## X2 phase Y2SiO5, yttrium-site magnesium (Mg(Y)), 8f lattice site located at 0.14, 0.12, 0.84
hybrid DFT (HSE06) results
double donor level (2+/+) above E_v: 0.95 eV
double donor level (2+/+) below E_c: 5.55 eV
transition level (+/−) above E_v: 1.47 eV
transition level (+/−) below E_c: 5.03 eV

## tetragonal Tl2TeI2Br4 (I4/m)
r2SCAN+rVV10 results
V/N: 34.6 Å^3/atom

## Nb2MoMn (Fm-3m)
DFT (r2SCAN) results
saturation magnetization: 0.12 T
spin polarization of the density of states at the Fermi level: -44 %

## hexagonal Nd3MnAlS7 (P63)
DFT (r2SCAN) results
remark: 4f levels left out
energy above hull (E_hull): 0.0 meV atom⁻¹
crystal density: 4.60 g cm⁻³
total magnetic moment μ_tot excluding 4f electrons: 0.00 μB per formula unit